Computed values

## trigonal Cu4TeS3 (space group P-3m1)
r²SCAN+rVV10 results
transport spin polarization (negative if minority spins dominate): 0.0 %
rms electron velocity at the Fermi level: 4.17 10⁵ m/s
minimum plasma energy ħω_p over all directions: 2.52 eV
resistivity scaling figure of merit ρ0 × λ: 16.4 10⁻¹⁶ Ω m²
best-axis resistivity scaling figure of merit ρ0 × λ: 13.2 10⁻¹⁶ Ω m²
resistivity × electron MFP, worst axis: 32.1 10⁻¹⁶ Ω m²

## trigonal Zr4P3Te2 (space group P-3m1)
r²SCAN+rVV10 results
transport spin polarization (negative if minority spins dominate): 0.0 %
rms electron velocity at the Fermi level: 5.09 10⁵ m/s
minimum plasma energy ħω_p over all directions: 1.39 eV
resistivity scaling figure of merit ρ0 × λ: 21.8 10⁻¹⁶ Ω m²
best-axis resistivity scaling figure of merit ρ0 × λ: 15.6 10⁻¹⁶ Ω m²
resistivity × electron MFP, worst axis: 109.1 10⁻¹⁶ Ω m²

## rhombohedral Ni3BiSe6 (space group R-3)
r²SCAN results
transport spin polarization (negative if minority spins dominate): 0.0 %
minimum plasma energy ħω_p over all directions: 0.76 eV
max. eigenvalue of the ωp tensor: 1.52 eV
resistivity scaling figure of merit ρ0 × λ: 57.3 10⁻¹⁶ Ω m²
best-axis resistivity scaling figure of merit ρ0 × λ: 45.7 10⁻¹⁶ Ω m²
resistivity × electron MFP, worst axis: 116.0 10⁻¹⁶ Ω m²

## trigonal Th4Si3Te2 (space group P-3m1)
GGA-PBEsol results
transport spin polarization (negative if minority spins dominate): 0.0 %
middle plasma frequency divided by the lowest: 4.7

## Sc5Pt2 (space group C2/c)
GGA-PBE results
transport spin polarization (negative if minority spins dominate): 0.0 %

## orthorhombic PdNb9 (space group Cmmm)
r²SCAN+rVV10 results
transport spin polarization (negative if minority spins dominate): 0.0 %
rms electron velocity at the Fermi level: 4.91 10⁵ m/s
minimum plasma energy ħω_p over all directions: 4.27 eV
resistivity scaling figure of merit ρ0 × λ: 6.6 10⁻¹⁶ Ω m²
best-axis resistivity scaling figure of merit ρ0 × λ: 4.3 10⁻¹⁶ Ω m²
resistivity × electron MFP, worst axis: 13.5 10⁻¹⁶ Ω m²

## Ti6NbMo (space group R-3m)
r²SCAN results
transport spin polarization (negative if minority spins dominate): 0.0 %
minimum plasma energy ħω_p over all directions: 3.61 eV
max. eigenvalue of the ωp tensor: 3.65 eV
resistivity scaling figure of merit ρ0 × λ: 9.9 10⁻¹⁶ Ω m²
best-axis resistivity scaling figure of merit ρ0 × λ: 9.3 10⁻¹⁶ Ω m²
resistivity × electron MFP, worst axis: 10.2 10⁻¹⁶ Ω m²

## orthorhombic IrY3 (space group Pnma)
r²SCAN results
transport spin polarization (negative if minority spins dominate): 0.0 %
minimum plasma energy ħω_p over all directions: 1.63 eV
max. eigenvalue of the ωp tensor: 1.87 eV
resistivity scaling figure of merit ρ0 × λ: 32.8 10⁻¹⁶ Ω m²
best-axis resistivity scaling figure of merit ρ0 × λ: 30.2 10⁻¹⁶ Ω m²
resistivity × electron MFP, worst axis: 34.4 10⁻¹⁶ Ω m²

## tetragonal Pt2NdO4 (space group P42/mmc)
r²SCAN+rVV10 results
transport spin polarization (negative if minority spins dominate): 0.0 %
rms electron velocity at the Fermi level: 4.05 10⁵ m/s
minimum plasma energy ħω_p over all directions: 0.89 eV
resistivity scaling figure of merit ρ0 × λ: 27.0 10⁻¹⁶ Ω m²
best-axis resistivity scaling figure of merit ρ0 × λ: 20.0 10⁻¹⁶ Ω m²
resistivity × electron MFP, worst axis: 89.0 10⁻¹⁶ Ω m²

## orthorhombic Pt2La3Si (space group Cmcm)
r²SCAN results
transport spin polarization (negative if minority spins dominate): 0.0 %
minimum plasma energy ħω_p over all directions: 2.34 eV
max. eigenvalue of the ωp tensor: 3.04 eV
resistivity scaling figure of merit ρ0 × λ: 24.7 10⁻¹⁶ Ω m²
best-axis resistivity scaling figure of merit ρ0 × λ: 19.6 10⁻¹⁶ Ω m²
resistivity × electron MFP, worst axis: 30.3 10⁻¹⁶ Ω m²

## tetragonal Ti4O5 (space group I4/m)
r²SCAN results
transport spin polarization (negative if minority spins dominate): 0.0 %
minimum plasma energy ħω_p over all directions: 3.03 eV
max. eigenvalue of the ωp tensor: 6.85 eV
resistivity scaling figure of merit ρ0 × λ: 11.2 10⁻¹⁶ Ω m²
best-axis resistivity scaling figure of merit ρ0 × λ: 5.7 10⁻¹⁶ Ω m²
resistivity × electron MFP, worst axis: 22.1 10⁻¹⁶ Ω m²

## orthorhombic CuZr2Si4 (space group Cmcm)
r²SCAN results
transport spin polarization (negative if minority spins dominate): 0.0 %
minimum plasma energy ħω_p over all directions: 2.13 eV
max. eigenvalue of the ωp tensor: 3.97 eV
resistivity scaling figure of merit ρ0 × λ: 24.2 10⁻¹⁶ Ω m²
best-axis resistivity scaling figure of merit ρ0 × λ: 17.6 10⁻¹⁶ Ω m²
resistivity × electron MFP, worst axis: 51.7 10⁻¹⁶ Ω m²

## cubic FeTiSb (space group F-43m)
r²SCAN results
transport spin polarization (negative if minority spins dominate): -92 %
minimum plasma energy ħω_p over all directions: 3.17 eV
max. eigenvalue of the ωp tensor: 3.17 eV
resistivity scaling figure of merit ρ0 × λ: 20.8 10⁻¹⁶ Ω m²
best-axis resistivity scaling figure of merit ρ0 × λ: 20.8 10⁻¹⁶ Ω m²
resistivity × electron MFP, worst axis: 20.8 10⁻¹⁶ Ω m²

## Ca3P (space group Pnma)
r²SCAN results
transport spin polarization (negative if minority spins dominate): 86 %
minimum plasma energy ħω_p over all directions: 0.66 eV
max. eigenvalue of the ωp tensor: 1.37 eV
resistivity scaling figure of merit ρ0 × λ: 108.4 10⁻¹⁶ Ω m²
best-axis resistivity scaling figure of merit ρ0 × λ: 66.4 10⁻¹⁶ Ω m²
resistivity × electron MFP, worst axis: 238.6 10⁻¹⁶ Ω m²

## AlV4C3 MAX phase
r²SCAN results
transport spin polarization (negative if minority spins dominate): 0.0 %
minimum plasma energy ħω_p over all directions: 1.56 eV
max. eigenvalue of the ωp tensor: 2.88 eV
resistivity scaling figure of merit ρ0 × λ: 21.8 10⁻¹⁶ Ω m²
best-axis resistivity scaling figure of merit ρ0 × λ: 17.3 10⁻¹⁶ Ω m²
resistivity × electron MFP, worst axis: 45.1 10⁻¹⁶ Ω m²

## Lu2ZrSb2 (space group P4/nmm)
r²SCAN+rVV10 results
transport spin polarization (negative if minority spins dominate): 0.0 %
rms electron velocity at the Fermi level: 5.09 10⁵ m/s
minimum plasma energy ħω_p over all directions: 1.56 eV
resistivity scaling figure of merit ρ0 × λ: 25.1 10⁻¹⁶ Ω m²
best-axis resistivity scaling figure of merit ρ0 × λ: 18.4 10⁻¹⁶ Ω m²
resistivity × electron MFP, worst axis: 93.3 10⁻¹⁶ Ω m²

## monoclinic Ru2Y4Te3 (space group C2/m)
r²SCAN results
transport spin polarization (negative if minority spins dominate): 0.0 %
minimum plasma energy ħω_p over all directions: 1.06 eV
max. eigenvalue of the ωp tensor: 3.61 eV
resistivity scaling figure of merit ρ0 × λ: 27.6 10⁻¹⁶ Ω m²
best-axis resistivity scaling figure of merit ρ0 × λ: 17.7 10⁻¹⁶ Ω m²
resistivity × electron MFP, worst axis: 156.5 10⁻¹⁶ Ω m²

## hexagonal Tc2Th (space group P63/mmc)
r²SCAN results
transport spin polarization (negative if minority spins dominate): 0.0 %
minimum plasma energy ħω_p over all directions: 2.64 eV
max. eigenvalue of the ωp tensor: 4.20 eV
resistivity scaling figure of merit ρ0 × λ: 14.0 10⁻¹⁶ Ω m²
best-axis resistivity scaling figure of merit ρ0 × λ: 11.5 10⁻¹⁶ Ω m²
resistivity × electron MFP, worst axis: 25.3 10⁻¹⁶ Ω m²

## trigonal Zn6Lu3K2Ge4 (space group P-3m1)
r²SCAN results
transport spin polarization (negative if minority spins dominate): 0.0 %
minimum plasma energy ħω_p over all directions: 0.20 eV
max. eigenvalue of the ωp tensor: 3.65 eV
resistivity scaling figure of merit ρ0 × λ: 30.4 10⁻¹⁶ Ω m²
best-axis resistivity scaling figure of merit ρ0 × λ: 20.4 10⁻¹⁶ Ω m²
rms electron velocity at the Fermi level: 4.76 10⁵ m/s

## hexagonal Ru3Lu3SiAs2 (space group P-62m)
r²SCAN results
transport spin polarization (negative if minority spins dominate): 0.0 %

## trigonal TaSeS (space group P3m1)
r²SCAN results
transport spin polarization (negative if minority spins dominate): 0.0 %
minimum plasma energy ħω_p over all directions: 2.34 eV
max. eigenvalue of the ωp tensor: 5.43 eV
resistivity scaling figure of merit ρ0 × λ: 13.8 10⁻¹⁶ Ω m²
best-axis resistivity scaling figure of merit ρ0 × λ: 10.4 10⁻¹⁶ Ω m²
resistivity × electron MFP, worst axis: 41.1 10⁻¹⁶ Ω m²

## orthorhombic ZnIr4B3 (space group Pmmm)
r²SCAN results
transport spin polarization (negative if minority spins dominate): 0.0 %
minimum plasma energy ħω_p over all directions: 3.73 eV
max. eigenvalue of the ωp tensor: 6.40 eV
resistivity scaling figure of merit ρ0 × λ: 12.4 10⁻¹⁶ Ω m²
best-axis resistivity scaling figure of merit ρ0 × λ: 8.8 10⁻¹⁶ Ω m²
resistivity × electron MFP, worst axis: 28.4 10⁻¹⁶ Ω m²

## tetragonal Nb4TaTe4 (space group I4/m)
r²SCAN results
transport spin polarization (negative if minority spins dominate): 0.0 %
minimum plasma energy ħω_p over all directions: 1.02 eV
max. eigenvalue of the ωp tensor: 1.73 eV
resistivity scaling figure of merit ρ0 × λ: 73.5 10⁻¹⁶ Ω m²
best-axis resistivity scaling figure of merit ρ0 × λ: 41.6 10⁻¹⁶ Ω m²
resistivity × electron MFP, worst axis: 119.0 10⁻¹⁶ Ω m²

## Nb11Pt5 (space group I-42m)
r²SCAN results
transport spin polarization (negative if minority spins dominate): 0.0 %
minimum plasma energy ħω_p over all directions: 1.92 eV
max. eigenvalue of the ωp tensor: 2.26 eV
resistivity scaling figure of merit ρ0 × λ: 20.0 10⁻¹⁶ Ω m²
best-axis resistivity scaling figure of merit ρ0 × λ: 18.9 10⁻¹⁶ Ω m²
resistivity × electron MFP, worst axis: 22.4 10⁻¹⁶ Ω m²

## rhombohedral AgLi2Ge (space group R-3m)
r²SCAN+rVV10 results
transport spin polarization (negative if minority spins dominate): 0.0 %
rms electron velocity at the Fermi level: 9.25 10⁵ m/s
minimum plasma energy ħω_p over all directions: 2.49 eV
resistivity scaling figure of merit ρ0 × λ: 22.5 10⁻¹⁶ Ω m²
best-axis resistivity scaling figure of merit ρ0 × λ: 17.0 10⁻¹⁶ Ω m²
resistivity × electron MFP, worst axis: 65.6 10⁻¹⁶ Ω m²